| formula | symmetry | case | functional | remark | result |
|---|---|---|---|---|---|
| Sc$_{2}$FeGe$_{2}$ (scandium iron germanide) | C2/m | - | r²SCAN | - | formation energy per atom -0.68 eV atom⁻¹ |
| CsO$_{3}$Sb | R$\bar{3}$ | - | r²SCAN | - | CBM effective mass 0.45 m₀ |
| Au$_{2}$S$_{2}$Se$_{2}$SiZn | C2 | - | GGA-PBEsol | without LO-TO splitting | highest-frequency Γ mode without LO–TO splitting 453 cm^-1 |
| Cd$_{4}$SSe$_{3}$ | Pmn2$_{1}$ | - | HSEsol | - | cell volume per atom 27.1 Å³/atom |
| AsAuSi | C2 | - | HSE06 + SOC | - | intrinsic Seebeck coefficient at 600 K 96 uV/K; intrinsic Seebeck coefficient at 900 K 67 uV/K |
| stannite-type Cu$_{2}$S$_{4}$SiZn | - | V$_{Si}$ center, under the most favorable growth conditions for the defect | r²SCAN with HSE06 band edges | - | energy of defect formation with the Fermi level at the gap centre 2.84 eV |
| InSe/PdSe$_{2}$ heterobilayer | - | - | r²SCAN+rVV10 | - | E$_{b}$ 13.0 meV Å⁻²; vdW gap width 3.31 Å; interface dipole -0.0409 eV |
| Pd5GaSi | P4/mmm | - | r²SCAN | - | orbital-resolved DOS at E$_{F}$ for Pd 4d (eV⁻¹ per Pd atom) 0.18; orbital-resolved DOS at E$_{F}$ for Ga 4s (eV⁻¹ per Ga atom) 0.14; orbital-resolved DOS at E$_{F}$ for Ga 4p (eV⁻¹ per Ga atom) 0.20; orbital-resolved DOS at E$_{F}$ for Si 3p (eV⁻¹ per Si atom) 0.40 |
| Mg$_{4}$Nb$_{2}$O$_{9}$ (magnesium niobium oxide) | P$\bar{3}$c1 | - | r²SCAN | - | Fröhlich α for holes 4.0; electron Fröhlich coupling constant 3.1 |
| Sr5Ag2N | Fmmm | - | r²SCAN+rVV10 | - | imaginary dielectric function ε$_{2}$ (interband only) at 3 eV 6.0; imaginary dielectric function ε$_{2}$ (interband only) at 5 eV 2.3 |
| AgGa5Te8 | C2 | - | r²SCAN + SOC | The undoped crystal's own electrons and holes change the coefficient by 10 μV/K or more up to 10¹⁸ per cm³ at 300 K, up to 10¹⁹ at 600 K and up to 10²⁰ at 900 K, and the second set's often at heavier doping and lower temperature too. Those values, of which some even have their sign reversed, hang on the gap, and on giving electrons and holes the same relaxation time. r2SCAN usually makes a gap too narrow. HSE06 gives these bands a gap of 0.56 eV | undoped Seebeck coefficient along the third-best conducting direction at 300 K -197 uV/K; undoped Seebeck coefficient along the third-best conducting direction at 600 K -126 uV/K; undoped Seebeck coefficient along the third-best conducting direction at 900 K -103 uV/K |
| Ca3Cu2Zn2As4 | P-3m1 | - | r²SCAN | - | formation energy per atom -0.89 eV atom⁻¹ |
| Cl$_{2}$Cu$_{2}$O | Fddd | - | r²SCAN | - | band gap pressure coefficient 27.0 meV/GPa; calculated band gap volume deformation potential -0.83 eV; calculated direct-gap volume deformation potential a$_{V}$ -1.01 eV; log-log slope of magnetic moment versus volume 0.09; modulus of hydrostatic compression 30.6 GPa |
| CuFeIrS$_{4}$ (copper iron iridium sulfide) | Imma | - | r²SCAN | - | D$_{calc}$ 6.33 g/cm^3; ΔE vs. competing phases 57 meV atom⁻¹; cohesive energy per atom 4.40 eV atom⁻¹; Fermi-level density of states 0.19 per eV per atom |
| Mo$_{3}$Ge on an AlGaN$_{2}$(10$\bar{1}$0) substrate | - | - | r²SCAN with HSE06 band edges | this method failed its lab check | φ$_{Bn}$ 1.82 eV; φ$_{Bp}$ 2.36 eV |
| Ba$_{2}$Ni$_{3}$O$_{8}$ (barium nickel oxide) | C2/m | - | r²SCAN+U | - | K$_{0}$ 121 GPa |
| ScRhPdCu | Pmmm | - | GGA-PBEsol | - | lowest Γ-point phonon frequency excluding acoustic modes (imaginary reported as negative) 147.8 cm^-1; λ$_{ep}$ 0.237; electronic mean free path ℓ at 300 K 8.996 nm |
| CaLa$_{2}$Rh intermetallic | R$\bar{3}$m | - | r²SCAN | - | real part of the dielectric constant at a wavelength of 633 nm -2.0; ε″(633 nm) 10 |
| MgIn2SnN4 | I-42m | on the lattice of MgGa2SnN4 | GGA-PBEsol | - | lowest Γ-point phonon frequency excluding acoustic modes (imaginary reported as negative) 119.0 cm^-1 |
| KRbAg$_{2}$O$_{4}$ (potassium rubidium silver oxide) | Amm2 | - | MACE-MPA-0 (machine-learned potential) | - | cell volume per atom 21.2 Å³/atom |
| Sr$_{3}$Pt$_{2}$O$_{6}$ (strontium platinum oxide) | C2/c | - | r²SCAN | - | √⟨u²⟩ per Cartesian component for Sr at 0 K 0.040 Å; √⟨u²⟩ per Cartesian component for Pt at 0 K 0.027 Å; √⟨u²⟩ per Cartesian component for O at 0 K 0.056 Å |
| NiPd$_{2}$Cu$_{2}$ intermetallic | C2/m | - | r²SCAN | - | density of states at the Fermi level 0.57 per eV per atom |
| TlGaTe$_{2}$ (thallium gallium telluride) | I4/mcm | - | an optimally tuned hybrid (PBE-based, with a spin-orbit correction) | - | offset of the lowest direct gap above the band gap, calculated with the optimally tuned hybrid 0.00 eV |
| Ba5Cu2In | I4/mcm | - | r²SCAN | - | V$_{zz}$(Cu) 2.89 ×10²¹ V/m²; copper electric field gradient (EFG) asymmetry parameter 0.93; unsigned quadrupole coupling constant (QCC) of Cu 15.4 MHz; highest Cu NQR frequency 8.74 MHz; V$_{zz}$(In) -1.81 ×10²¹ V/m²; indium electric field gradient (EFG) asymmetry parameter 0.00 |
| Mg$_{4}$Ir$_{7}$As$_{6}$ (magnesium iridium arsenide) | Im$\bar{3}$m | - | r²SCAN | - | total solar absorptance of an opaque surface 53 %; VLT (10 nm film) 23 %; absorptive part ε$_{2}$ of the interband dielectric function averaged from 800 to 2500 nm 17 |
| MgTi intermetallic | Cmme | - | r²SCAN | - | D$_{calc}$ 3.08 g/cm^3; ΔE vs. competing phases 28 meV atom⁻¹; cohesive energy per atom 3.17 eV atom⁻¹; Fermi-level density of states 0.50 per eV per atom |
| C2/m TaTe2(20-1) on P-6m2 MoP(0001) | - | - | r²SCAN+rVV10 | - | work of separation 2.12 J/m²; shortest nearest-neighbor distance across the interface 2.68 Å; contact potential difference 0.72 eV |
| LiAg intermetallic | I4$_{1}$/amd | - | r²SCAN | - | Ag–Ag nearest-neighbor distance 2.78 Å; Li–Li nearest-neighbor distance 2.78 Å |
| Ga$_{2}$S$_{2}$Te$_{2}$Zn | P1 | - | HSE06 | - | cell volume per atom 26.0 Å³/atom |
| Co7NiSi16 | Fm-3m | dilute In solute | r²SCAN | it replaces Si; with a chemical potential of -0.25 eV for the replaced atom | ΔH$_{sol}$ (elemental solute reference) 1.72 eV |
| Ag$_{6}$NiF$_{8}$ (silver nickel fluoride) | R$\bar{3}$ | - | r²SCAN+U | - | Pugh's ratio B/G 4.91; longitudinal sound velocity v$_{L}$ 3.78 km s⁻¹; shear wave velocity 1.51 km s⁻¹; Debye-averaged speed of sound 1.71 km s⁻¹; Debye temperature T$_{D}$ 214 K; κ$_{min}$ 0.67 W/(m·K) |
| TiMoGe4 | C2/m | - | r²SCAN | - | imaginary dielectric function ε$_{2}$ (interband only) at 0.5 eV 31; imaginary dielectric function ε$_{2}$ (interband only) at 0.75 eV 30; imaginary dielectric function ε$_{2}$ (interband only) at 1 eV 28; imaginary dielectric function ε$_{2}$ (interband only) at 1.25 eV 33; imaginary dielectric function ε$_{2}$ (interband only) at 1.5 eV 30; imaginary dielectric function ε$_{2}$ (interband only) at 2 eV 24 |